DFT results

According to MS0, a slab model of the (101) surface of LaRu2Sb2 (film thickness ~8 Å, plane indexed on the ordered lattice, Bi replacing the outermost Sb atoms) has a work function φ of 4.29 eV.
At the HSE06 level, Si7C (Pm) (remark: without LO-TO splitting) shows an ω_max(Γ) of 720 1/cm.
According to r²SCAN+rVV10, C21H14F2OS (P2_1) has a shortest C–H distance of 1.08 Å, a shortest C–F distance of 1.35 Å, a shortest C–O distance of 1.36 Å, a nearest-neighbour C–C distance of 1.38 Å and a shortest C–S distance of 1.74 Å.
According to r²SCAN, δ-Ga has an unscreened intraband plasma energy of 6.76 eV, a smallest principal value of unscreened ħω_p of 6.69 eV, a ħω of the lowest plasmon of 13.79 eV, a −ε1/ε2 at 633 nm of 1.8, a solar absorptance of an opaque sample of 12 % and a light transmittance τv of a 10 nm layer of 8 %.